DFT results

When the (100) surface of Fe7Ge (Fm-3m) is calculated with r²SCAN+rVV10, the surface energy σ is 2.5 J/m².
We ran r2SCAN on the (221) surface of V3Ni (Pm-3n) and found that its surface energy σ is 2.9 J/m².
We ran r2SCAN on the (010) surface of La3CS2 (Fddd) and found that its surface energy σ is 0.6 J/m².
When the (010) surface plane of vanadium(IV) oxide (VO₂) (No. 61) (terminated by O over V) is calculated with r2SCAN, the surface energy σ is 1.0 J/m².
When the (111) surface of HfNiRh2 (P4/mmm) is calculated with r2SCAN, the surface energy σ is 2.3 J/m².
When the (20-1) surface of Au2TiTe3 (C2/m) (ending in Te over Te and TiTe) is calculated with r²SCAN+rVV10, the surface energy σ is 0.3 J/m².
When CaSnP (100) (No. 129) (terminated by CaSnP over CaSnP) is calculated with r²SCAN+rVV10, the surface energy σ is 1.0 J/m².
When the (10-10) surface of Nb2CuAl3 (P63/mmc) (13.3 Å film) is calculated with PBEsol, the surface energy σ is 2.3 J/m².
We ran r²SCAN+rVV10 on In₂SnBi₂ (311̄) (No. 12) (terminated by In₂SnBi₂ over In₂SnBi₂) and found that its surface energy σ is 0.4 J/m².
We ran LDA on the (11-20) surface of TiSi2C3 (P3m1) (9.4 Å film) (remark: doubtful: it includes the strain energy of another functional's geometry) and found that its surface energy σ is 2.5 J/m².
When the (01-15) surface of HgInAsSe (R3m) is calculated with r²SCAN+rVV10, the surface energy σ is 0.6 J/m².
When Sc₂ZrN₃ (011̄2) (No. 164) is calculated with r2SCAN, the surface energy σ is 1.5 J/m².